With r²SCAN with HSE06 band edges, we obtain for a F atom occupying a Se lattice site (FSe) in orthorhombic CuScHfSe4 (Imma, #74) (site 8i at 0.24 0.25 0.01, in the growth that favours it most) (remark: further charges may be stable) an E_f(q = +1, E_F = E_VBM) of 0.81 eV and an E_f(q = 0, E_F = E_VBM) of 1.39 eV. Calculations on a missing Al atom (VAl) in tetragonal AgMg2AlSe4 (I-42m, #121) (in the growth that favours it most) with r²SCAN+rVV10 with HSE06 band edges (remark: further charges may be stable) yield an E_f(q = +3, E_F = E_VBM) of 1.85 eV, an E_f(q = +2, E_F = E_VBM) of 1.81 eV, an E_f(q = +1, E_F = E_VBM) of 1.81 eV, an E_f(q = 0, E_F = E_VBM) of 2.76 eV, an E_f(q = -1, E_F = E_VBM) of 4.13 eV and an E_f(q = -2, E_F = E_VBM) of 5.70 eV. With r²SCAN with HSE06 band edges, we obtain for Ge vacancy in ScGeSbO6 (P42nm) (in the growth that favours it most) an E_f(q = +2, E_F = E_VBM) of 7.71 eV, an E_f(q = 0, E_F = E_VBM) of 8.24 eV, an E_f(q = -3, E_F = E_VBM) of 13.03 eV and an E_f(q = -4, E_F = E_VBM) of 15.01 eV. Calculations on a missing As atom (VAs) in CuPt-ordered Ga2AsP (in the growth that favours it most) with r²SCAN with HSE06 band edges (remark: further charges may be stable) yield an E_f(q = +3, E_F = E_VBM) of 2.26 eV, an E_f(q = +2, E_F = E_VBM) of 2.31 eV, an E_f(q = +1, E_F = E_VBM) of 2.00 eV, an E_f(q = 0, E_F = E_VBM) of 2.65 eV, an E_f(q = -1, E_F = E_VBM) of 3.43 eV and an E_f(q = -2, E_F = E_VBM) of 4.76 eV.